Simulation summary

| crystal | space group | method | valence band edge splitting ΔE_v between spin channels [eV] | absolute difference between majority- and minority-spin CBM energies [eV] |
|---|---|---|---|---|
| Cs3FeBr5 | I4/mcm | r2SCAN+U+rVV10 | 0.46 | 1.17 |